First-principles data

Compound & Functional & Result \\
\hline
TiS$_{3}$ (001) (P2$_{1}$/m) covered by Hf$_{3}$AlN (021) (Cmcm) & r²SCAN+rVV10 & shortest interatomic distance across the interface 2.35 Å; potential step due to the interface dipole -0.60 eV \\
InSe (0001) (P-6m2) covered by NiSi (001) (Pnma) & r²SCAN+rVV10 & shortest interatomic distance across the interface 2.49 Å; potential step due to the interface dipole 0.00 eV \\
I4/mcm TiSb2(101) on P21/c Bi2O3(010) & r²SCAN+rVV10 & shortest interatomic distance across the interface 1.73 Å; potential step due to the interface dipole 1.12 eV \\
CdO (100) (Fm-3m) covered by NbIr (101) (P4/mmm) & r²SCAN+rVV10 & shortest interatomic distance across the interface 1.89 Å; potential step due to the interface dipole 0.73 eV \\
Ca$_{5}$P$_{3}$O$_{12}$F (0001) (P6$_{3}$/m) covered by Ta (111) (Im-3m) & r²SCAN+rVV10 & shortest interatomic distance across the interface 2.10 Å; potential step due to the interface dipole 1.65 eV \\
AgAlS$_{2}$ (101) (I-42d) covered by MgGeP$_{2}$ (101) (I-42d), coincidence cell 2 & r²SCAN+rVV10 & shortest interatomic distance across the interface 2.39 Å \\
C2/m CoGe(001) on I-4 Cu2ZnSnSe4(001) & r²SCAN+rVV10 & shortest interatomic distance across the interface 2.32 Å \\
C2/m Ni3Sn4(20-1) on Pnma SnS(100) & r²SCAN+rVV10 & shortest interatomic distance across the interface 2.59 Å; potential step due to the interface dipole 0.14 eV \\
Ca$_{2}$ZnN$_{2}$ (001) (I4/mmm) covered by Au (111) (Fm-3m) & r²SCAN+rVV10 & shortest interatomic distance across the interface 3.06 Å; potential step due to the interface dipole 2.97 eV \\
Lu$_{2}$Si$_{2}$O$_{7}$ (110) (C2/m) covered by WN (0001) (P-6m2) & r²SCAN+rVV10 & shortest interatomic distance across the interface 2.06 Å; potential step due to the interface dipole 1.74 eV \\
Fd-3m C(110) on P21/m HfSe3(10-1), fit 4 & r²SCAN+rVV10 & shortest interatomic distance across the interface 2.04 Å \\
Sb$_{2}$Te$_{3}$ (0001) (R-3m) covered by LaMg$_{3}$ (110) (Fm-3m) & r²SCAN+rVV10 & shortest interatomic distance across the interface 2.68 Å; potential step due to the interface dipole -0.76 eV \\